Computed values

We ran WC on NiHfGe [F4̄3m] (remark: without LO-TO splitting) and found that its highest Γ-point phonon frequency is 249 cm^-1.